Computed values

Sc3NiC4 (space group Immm, No. 71)
functional: r2SCAN
density of states within about 0.2 eV of the Fermi energy: 0.229 states/eV per atom

Mg16Hf7TcO32 (space group C2/m, No. 12)
functional: HSEsol
mean atomic volume: 12.4 Å^3/atom

CaPtAl (space group Pbcm, No. 57)
functional: r2SCAN
rigidity modulus: 33.9 GPa
modulus of elasticity in tension: 88.9 GPa
Poisson ratio (ν): 0.31
D_calc: 6.98 g/cm3
bulk modulus: 75.6 GPa
elastic anisotropy (universal index): 1.1

Tm3Ru2Ge3 (space group Cmcm, No. 63)
functional: r2SCAN
Im ε_inter at ħω = 0.5 eV: 18
Im ε_inter at ħω = 0.75 eV: 22
Im ε_inter at ħω = 1 eV: 32
Im ε_inter at ħω = 1.25 eV: 27
Im ε_inter at ħω = 1.5 eV: 23
Im ε_inter at ħω = 2 eV: 14

La2TiNbO3N3 (space group R3)
functional: r2SCAN
calculated E_gap: 1.75 eV

DyFe3B2 (space group P6/mmm, No. 191)
functional: r2SCAN
remark: doubtful
mean atomic volume: 11.3 Å^3/atom

Li2Al (space group Cmcm, No. 63)
functional: HSE06
mean atomic volume: 16.4 Å^3/atom

C17H14CoN2O4 (space group P-1, No. 2)
functional: r2SCAN+rVV10
E above hull: 151 meV/atom
cohesive energy Ec: 5.26 eV atom⁻¹
D_calc: 1.79 g/cm3

BaVN3 (space group Cmcm, No. 63), at a pressure of 16 GPa
functional: HSE06
remark: without LO-TO splitting
highest optical phonon frequency at Γ: 1312 cm⁻¹

In3Ga2Sn3 (space group P-1, No. 2)
functional: r2SCAN
electronic density of states at the Fermi level N(EF): 0.42 per eV per atom

LaAu2InO4 (space group P-3m1)
functional: r2SCAN
min. optical phonon freq. at Γ (imag. as negative): 20.53 cm⁻¹

single-layer arsenene supported on TaS2
functional: r2SCAN+rVV10
unrelaxed work of separation W_sep: 0.281 J/m²
interfacial separation d_int: 3.29 angstrom
work function Φ of the contact: 6.11 eV
vacuum level shift on adding the 2D layer: -0.600 eV

CsBa2At5 (space group Immm, No. 71)
functional: r2SCAN+rVV10
Cs 5p electron count per atom (filled states): 6.0
normalized first moment of the occupied Cs 5p projected density of states about the VBM: -8.29 eV
Ba 5p electron count per atom (filled states): 6.0
normalized first moment of the occupied Ba 5p projected density of states about the VBM: -12.65 eV
At 6p electron count per atom (filled states): 5.7
normalized first moment of the occupied At 6p projected density of states about the VBM: -1.43 eV

Co4PdPt5 (space group P4/mmm, No. 123)
functional: r2SCAN
absorption cross section per particle volume (C_abs/V) for a small sphere immersed in water, 400 to 700 nm: 12 μm²/μm³
absorption cross section per particle volume (C_abs/V) for a small sphere immersed in water, 700 to 1350 nm: 3.4 μm²/μm³

ScIn(PO4)2 (space group I-4m2, No. 119)
functional: r2SCAN
In quadrupolar coupling magnitude: 16.1 MHz
max. NQR freq. (In): 2.68 MHz

Rb2CaSnO4 (space group I-4, No. 82)
functional: r2SCAN shifted to the HSE06 gap
n(E ⊥ c) at 589 nm: 1.72
real part of the refractive index for E ∥ c at 589 nm: 1.70

ordered PbZr0.2Ti0.8O3 (space group Cmm2, No. 35)
functional: r2SCAN
constant-volume specific heat capacity at 298 K: 0.325 J/g·K

Hf2TaRh (space group P4/mmm)
functional: r2SCAN
remark: metallic, and in good metals electrons carry most of the heat
K/μ: 2.43
compressional wave velocity: 4.26 km/s
sound velocity vT (shear mode): 2.19 km/s
average elastic wave velocity vm: 2.46 km/s
Debye characteristic temperature: 277 K
minimum lattice contribution to the thermal conductivity: 0.69 W m⁻¹ K⁻¹

Pb2FeTaO6 (space group P4/mmm, No. 123), biaxial ε∥ = -1.2%, (110) plane
functional: LDA+U
remark: not the ground state
calculated E_gap: 0.40 eV

SrLiSb (space group P63/mmc)
functional: HSE06
min. optical phonon freq. at Γ (imag. as negative): 80.80 cm⁻¹

NiMoO4·H2O (space group C2/c, No. 15)
functional: HSE06
calculated E_gap: 4.34 eV

BiSc3Te2 (space group P63/mmc), (10-10) surface
functional: r2SCAN
specific surface energy: 0.72 J/m²

Sb3Se4 (space group R-3m, No. 166), neutral antimony vacancy (V_Sb) (site 1 of 2), supercell size: 49 atoms
functional: rVV10
density of states within about 0.4 eV of the Fermi energy: 0.336 states/eV per atom

C14H16FN5O3 (space group P-1, No. 2)
functional: r2SCAN+rVV10
average Bader volume of C: 8.6 Å3
average Bader volume of H: 5.2 Å3
average Bader volume of O: 14.8 Å3
average Bader volume of N: 13.2 Å3
average Bader volume of F: 15.4 Å3